Al4In3As7 (space group No. 160); r2SCAN; volume of the conventional unit cell (hexagonal axes, Z = 3) 1057 Å³; volume per atom 25.16 Å³